DFT results

Within DFT-r2SCAN, CaBe2Ge2-type YIr2Si2 (remark: metallic, and in good metals electrons carry most of the heat) is found to have a Pugh's ratio B/G of 2.74, a longitudinal wave velocity of 5.22 km/s, a shear wave velocity of 2.58 km/s, an average sound velocity of 2.90 km/s, a θD of 339 K and an amorphous limit of the lattice thermal conductivity of 0.89 W/m·K.

Hf3C2N (No. 71) was studied in DFT-r2SCAN, where its absorption cross section per particle volume (C_abs/V) for a small sphere immersed in water, 400 to 700 nm equals 17 μm²/μm³ and its absorption cross section per particle volume (C_abs/V) for a small sphere immersed in water, 700 to 1350 nm equals 16 μm²/μm³.

Y6TeO12 (No. 148) was studied in DFT-r2SCAN, where its shortest Te–O bond length equals 1.95 Å and its shortest Y–O bond length equals 2.19 Å.

Within PBE0, Ti on Hf's site next to a vacancy of Hf in HfSiO4 (I41/amd) (remark: the host may rearrange around Ti_Hf–v_Hf(+1); the host may rearrange around v_Hf(+1)) is found to have an E_bind (isolated defects minus complex) for (Ti_Hf–V_Hf)[1+] formed from Ti_Hf[0] + V_Hf[1+] of 0.68 eV.

the tantalum titanium nitride TaTiN2 (No. 189) was studied in PBEsol+DMFT, where its largest local d moment surviving at long times in the paramagnet equals 0.164 μ_B, its largest instantaneous d-shell magnetic moment equals 1.435 μ_B and its quasiparticle mass enhancement factor m*/mb equals 1.105.

Within DFT-r2SCAN, the (10-10) intermetallic IrCo surface (No. 164) (film thickness 4.6 Å) (remark: doubtful: it includes the strain energy of another functional's geometry) is found to have a specific surface energy of 2.36 J m-2.

Within r2SCAN+rVV10, intermetallic Sr3Rh (No. 63) is found to have an unscreened free-carrier plasma energy ħω_p of 2.66 eV, a smallest eigenvalue of the unscreened plasma frequency tensor of 2.27 eV, an energy of the lowest plasmon mode of 5.98 eV, a LSPR quality factor −ε′/ε″ (λ = 633 nm) of 0.36, a solar absorptance of an opaque sample of 46 % and a light transmittance τv of a 10 nm layer of 39 %.

Y4As3P (No. 65) was studied in DFT-r2SCAN, where its absorption cross section per particle volume (C_abs/V) for a small sphere immersed in water, 400 to 700 nm equals 12 μm²/μm³ and its absorption cross section per particle volume (C_abs/V) for a small sphere immersed in water, 700 to 1350 nm equals 3.8 μm²/μm³.